r2SCAN+rVV10 gives cubic antiperovskite Ca3PN(110) with a cubic Mg2Ge(110) overlayer a work of separation of 1.21 J/m², a shortest distance across of 2.04 Å and an interface dipole of 1.73 eV.
DFT-r2SCAN gives LaCu2Sn2 (P4/nmm) a plasma frequency of 4.22 eV, a rms Fermi velocity of 6.34 ×10⁵ m/s, a resistivity times mean free path of 18.6 ×10⁻¹⁶ Ω m², a lowest plasma frequency of 3.47 eV, a highest plasma frequency of 4.55 eV and a resistivity times mean free path along best axis of 16.1 ×10⁻¹⁶ Ω m².
r2SCAN+rVV10 with HSE06 band edges gives a Te_Cd center in ordered Cd0.8Zn0.2Te (R3m) (site at 0 0 0.2, multiplicity 3, Wyckoff letter a) a transition level above valence band (+2/+1) of 0.14 eV, a transition level below conduction band (+2/+1) of 1.43 eV, a transition level above valence band (+1/0) of 0.45 eV, a transition level below conduction band (+1/0) of 1.13 eV, a transition level above valence band (0/-1) of 1.07 eV and a transition level below conduction band (0/-1) of 0.50 eV.
DFT-r2SCAN gives Ca2YP (P4mm) a density of 2.49 g/cm³, a cohesive energy of 3.75 eV/atom and a states at Fermi level of 0.653 per eV per atom.
DFT-PBEsol gives La2BiSb2 (Immm) a density of states within about 0.2 eV of the Fermi level of 0.586 states/eV per atom, a shear modulus (Hill average) of 30.33 GPa, a Young's modulus (Hill average) of 77.92 GPa, a Poisson's ratio (Hill average) of 0.284, a longitudinal speed of sound in a polycrystal of 3.569 km/s and a transverse speed of sound in a polycrystal of 1.959 km/s.
DFT-r2SCAN gives a P_Te center (site 3 of 4) in MgZn6S3Te4 (Cm) (1-in-12 replacement) a lattice constant a of 17.99 Å, a lattice constant b of 4.065 Å, a lattice constant c of 10.11 Å, a mean distance from the doped site to its 4 nearest neighbours of 2.317 Å and a change in volume per atom of -1.855 %.
r2SCAN+U predicts that Na3MgCo2O6 (C2) has a net magnetic moment of 0.0 μB/atom.
DFT-r2SCAN gives LiSr2CuAs2 (P-6m2) a formation energy of -1.1 eV/atom.
DFT-r2SCAN predicts that ScFeBC (P4/nmm) (remark: metallic, and in good metals electrons carry most of the heat) has a bulk over shear modulus of 1.58, a longitudinal sound speed of 8.04 km/s, a transverse sound speed of 4.71 km/s, a mean sound speed of 5.22 km/s, a Debye temperature of 701 K and a minimum lattice thermal conductivity of 2.0 W/(m K).
DFT-r2SCAN gives Pr(SO4)Cl(010) (P21/c) (outermost layer Pr, subsurface O, from the bulk band edges) (remark: 4f levels left out) a surface electron affinity of 1.4 eV.
r2SCAN+rVV10 predicts that Cu(OH)F (P21/c) has a hole density of states mass of 7.2 m_e, an effective density of valence states at 300 K of 4.8e+20 per cm³ and a distance to the next valence band of its spin of 0.01 eV.
DFT-r2SCAN gives Ba5Ru2O9Cl2 (P63/mmc) (absolute temperature 300 K) a median free path (heat carriers) of 11 nm, a median speed (heat carriers) of 2.2 km/s and a median lifetime (heat carriers) of 5.7 ps.
DD-RSH-CAM gives Li on Mg's site in MgZn3O4 (Pmn21) (remark: further charges may be stable) a transition level above valence band (0/-1) of 1.83 eV and a transition level below conduction band (0/-1) of 3.06 eV.
DFT-r2SCAN gives MnAu2Zn5 (I4/mmm) an elastic constant (C11) of 144 GPa, an elastic constant (C12) of 83.8 GPa, an elastic constant (C13) of 93.5 GPa, an elastic constant (C33) of 128 GPa, an elastic constant (C44) of 58.0 GPa and an elastic constant (C66) of 46.8 GPa.
DFT-r2SCAN gives TiPt7Si2 (I4/mmm) (remark: metallic, and in good metals electrons carry most of the heat) a bulk over shear modulus of 2.55, a longitudinal sound speed of 4.79 km/s, a transverse sound speed of 2.43 km/s, a mean sound speed of 2.72 km/s, a Debye temperature of 327 K and a minimum lattice thermal conductivity of 0.87 W/(m K).
DFT-HSE06 gives Sr2MnHfO6 (C2/m) a sizes of the largest moments within atomic spheres (Mn) of 2.60 μB.